DFT results

According to DD-RSH-CAM, interstitial O in RbZn(HSeO3)2Cl (P2/c) has an ε(2+/0) − E_v of 2.33 eV, an E_c − ε(2+/0) of 5.71 eV, an ε(0/2-) − E_v of 4.35 eV and an E_c − ε(0/2-) of 3.69 eV.
According to r2SCAN meta-GGA, La2RhSi (Amm2, no. 38) has an elastic tensor component C11 of 84.2 GPa, an elastic tensor component C12 of 46.7 GPa, an elastic tensor component C13 of 51.1 GPa, an elastic tensor component C22 of 97.4 GPa, an elastic tensor component C23 of 73.4 GPa and an elastic tensor component C33 of 73.3 GPa.
According to r2SCAN+rVV10 shifted to the HSE06 gap, C15H15Br2NO4 (P-1, no. 2) has a static index of refraction (electronic only) of 1.74, an ε_∞ of 3.04, a refractive index at 589 nm of 1.79, a long-wavelength birefringence of 0.364, a 589 nm birefringence of 0.419 and a V-number of 20.
At the r2SCAN meta-GGA level, TiGe2O6 (P42/mnm, no. 136) shows a volume of 9.7 A^3/atom.
At the r2SCAN + SOC level, β-molybdenum digermanide (remark: The undoped crystal's own electrons and holes change the coefficient by 10 μV/K or more up to 10²⁰ per cm³ at 300 K, up to 10²¹ at 600 K and up to 10²¹ at 900 K, and the second set's often at heavier doping and lower temperature too. Those values, of which some even have their sign reversed, hang on the overlap, and on giving electrons and holes the same relaxation time. HSE06 gives these bands no gap) shows a n_i at room temperature of 7e+20 cm⁻³, a n_i at 600 K of 7.7e+20 cm⁻³ and a n_i at 900 K of 9.2e+20 cm⁻³.
According to r2SCAN+rVV10, Ca6RhTe2 (P-62m) has a formation energy of -0.89 eV/atom.
At the r2SCAN+DMFT at 600 K with a fixed double counting level, Er2Mn2C3 (C2/m, no. 12) (remark: 4f levels left out) shows a DMFT luminous transmittance of a 10 nm thick metallic film of 28 %, a paramagnetic gap from the DMFT optics calculation of 0.0 eV, a ratio of DMFT to DFT optical spectral weight up to 0.5 eV of 97 %, an absorption coefficient at a wavelength of 5000 nm from dynamical mean-field theory of 23.0 per μm, a DMFT reflectance at 5000 nm of 81 % and a share of incident solar energy absorbed by a flat surface in DMFT of 50.5 %.
At the r2SCAN+U, scaled to measurement level, SrLaCdNbO6 (P21, no. 4) shows a Mn²⁺ emission energy (r2SCAN+U) of 1.80 eV.
At the r2SCAN meta-GGA level, Ti2FeCoIr2Ga2 (P-4m2, no. 115) shows a 3d-projected electron count per Ti site in the occupied bands of 2.9, an occupied Ti 3d band center relative to the Fermi level of -2.89 eV, a 3d-projected electron count per Fe site in the occupied bands of 7.0, an occupied Fe 3d band center relative to the Fermi level of -1.74 eV, a 3d-projected electron count per Co site in the occupied bands of 7.8 and an occupied Co 3d band center relative to the Fermi level of -2.31 eV.
According to r2SCAN meta-GGA, Dy3Ir3Ga8 (Immm) has a L* value of 76, a CIELAB a* of -1, a CIELAB b* of 2 and a CIELAB chroma C* of 2.
At the r2SCAN meta-GGA level, KSn4(PO4)3 (R3c, no. 161) shows an α_e of 3.55, an E_b (electron polaron) of 197 meV, a polaron mass for electrons of 4.0 m₀, a hole Fröhlich parameter α_h of 5.09, a binding energy E_pol of a hole polaron of 288 meV and an effective LO phonon energy ħω_LO of 53 meV.
According to PET-OMat-S (machine-learned potential), CaCuBi (Pnma) has a K_0 of 48 GPa.
According to r2SCAN meta-GGA, Sc3Ni2Ge4 (C2/m, no. 12) has a principal EFG component V_zz at the Ni site of 1.24 ×10²¹ V/m², a (V_xx − V_yy)/V_zz at the Ni site of 0.23, a size of the Ni NMR quadrupolar coupling C_Q of 4.86 MHz and a highest pure quadrupole resonance frequency of nickel of 2.45 MHz.
According to r2SCAN+rVV10 with HSE06 band edges, a vacancy on the antimony sublattice in ordered In0.75Al0.25Sb (I-42m, no. 121) (remark: further charges may be stable) has a ZPL position for hole capture by a center of charge -1 of 0.44 eV, a lattice relaxation energy for hole capture by the -1 charge state of 0.28 eV, a ⟨ħω⟩ (h⁺ capture, initial q = -1) of 7 meV, a lower bound on the HR factor for hole capture at charge -1 of 41.6 and a classical hole capture barrier (q = -1) of 0.02 eV.
According to BEEF-vdW, Ba2CoGa (R3m) has an electronic density of states near the Fermi level (within about 0.2 eV) of 1.249 states/eV per atom.
According to r2SCAN meta-GGA, Zr2AuAg (Pmmm, no. 47) has an electronic density of states near the Fermi level (within about 0.2 eV) of 0.994 states/eV per atom, a mean Fermi velocity ⟨v_F⟩ of 4.510 10⁵ m/s, a free-carrier plasma energy averaged over all directions of 6.233 eV and an orientation-averaged ρλ product of 7.294 10⁻¹⁶ Ω m².
At the r2SCAN meta-GGA level, Sc4Ir3Pd (P4/mmm, no. 123) shows a ħω_p of 4.42 eV, an RMS Fermi velocity of 6.38 ×10⁵ m/s, an interconnect figure of merit ρλ of 17.4 ×10⁻¹⁶ Ω m², a minimum plasma frequency of 3.03 eV, a largest principal plasma frequency of 6.33 eV and a ρλ along the most favorable axis of 9.14 ×10⁻¹⁶ Ω m².
According to r2SCAN + SOC, electrons in strontium metasilicate (P-1, no. 2) has a thermopower at 600 K for a doping level of 1e+18 cm⁻³ of -490 μV/K, a thermopower at 600 K for a doping level of 1e+19 cm⁻³ of -295 μV/K and a thermopower at 600 K for a doping level of 1e+20 cm⁻³ of -122 μV/K.
According to HSE06 hybrid DFT, a nitrogen-on-oxygen substitution (site 1 of 2) in paramelaconite (Cu4O3) (8.33% N) (remark: doubtful) has a cell spin magnetic moment of 1 Bohr magnetons and a maximum spin magnetic moment on a single atom of 0.681 Bohr magnetons.
According to r2SCAN meta-GGA, Mn2FeGaN (C2/m, no. 12) has a K_0 of 128 GPa.
According to r2SCAN meta-GGA, Sc3RuZn8 (P3m1, no. 156) has a volume of 15.5 A^3/atom.
According to r2SCAN meta-GGA, LaYGa6 (P4/mmm) has a worst-axis ρ_0λ of 11.2 ×10⁻¹⁶ Ω m².
At the r2SCAN meta-GGA level, MgCuAu2 (Fm-3m) shows a density of states at the Fermi level with spin-orbit coupling of 0.28 per eV per atom.
At the DD-RSH-CAM level, a vacancy on the nitrogen sublattice in C11H16Cl3N5Pd (P-1, no. 2) (site 2i at 0.1 0.8 0.45) shows an ε(+/0) − E_v of 1.34 eV, an E_c − ε(+/0) of 4.48 eV, an ε(0/-) − E_v of 4.82 eV and an E_c − ε(0/-) of 0.99 eV.